First-principles data

- Ba3Bi2O (Cmcm, no. 63): r2SCAN+rVV10 ΔE_f -1.66 eV atom⁻¹
- Cs3CuHg2Cl9 (P-3m1, no. 164): r2SCAN+rVV10 ΔE_f -1.48 eV atom⁻¹
- YZrAs2 (R-3m, no. 166): LDA ΔE_f -1.42 eV atom⁻¹
- Ag2AlGaS4 (I-42m, no. 121): LAK (remark: doubtful: it includes the strain energy of another functional's geometry) ΔE_f -0.83 eV atom⁻¹
- AgIrTe4 (P2/m, no. 10): r2SCAN+rVV10 ΔE_f -0.18 eV atom⁻¹
- HfWO4 (Cmmm, no. 65): PBEsol ΔE_f -2.53 eV atom⁻¹
- BaSrGe4P4 (P2/m): r2SCAN+rVV10 ΔE_f -0.46 eV atom⁻¹
- NaGa2I3 (I4/mmm): r2SCAN+rVV10 ΔE_f -0.67 eV atom⁻¹
- Sr2ZrHfO6 (C2/m, no. 12): SevenNet-0 (machine-learned potential) ΔE_f -3.35 eV atom⁻¹
- Pd5InP (P4/mmm, no. 123): r2SCAN ΔE_f -0.60 eV atom⁻¹
- Tl2MgGeSe4 (I-42m, no. 121): r2SCAN+rVV10 ΔE_f -0.70 eV atom⁻¹
- Nb3Pt2N (P4132, no. 213): r2SCAN ΔE_f -0.90 eV atom⁻¹